Calculated properties

Crystal  Space group  Theory  Static-limit birefringence Δn(0) at the HSE06 independent-particle level  HSE06 independent-particle refractive index in the long-wavelength limit
BaLaFeO₄  No. 107  HSE06 with independent particles, at long wavelengths  0.037  2.09
TiSnO4  Cmmm  HSE06 with independent particles, at long wavelengths  0.170  2.10